First-principles data

r²SCAN gives CsBO(OH)2 (P4bm) a ρ of 3.39 g cm⁻³, an energy above the convex hull of competing phases of 1 meV per atom and a cohesion energy of 4.73 eV per atom. G0W0 with spin-orbit coupling gives TlAlO2 (Fd-3m) a theoretical energy band gap of 3.30 eV. PBEsol, from the optical spectrum gives BiNbS2 (P63/mmc) (wavelength: 633, thickness: 10) a Drude plasma frequency of 5.03 eV. PBE predicts that Ba2SmMoO6 (Fm-3m) has a formation enthalpy of -2.74 eV per atom. r²SCAN predicts that Lu5Pd2Sb (I4/mcm) has a formation enthalpy of -0.81 eV per atom. r²SCAN gives Cu3Re4O12 (Im-3) a magnetic moment per atom of 0.00 μB/atom. r2SCAN+rVV10 gives Ce2N2Te (C2/m) a theoretical energy band gap of 0.69 eV. r²SCAN gives Na2CeO3 (C2/m) a theoretical minimum direct band gap of 2.63 eV.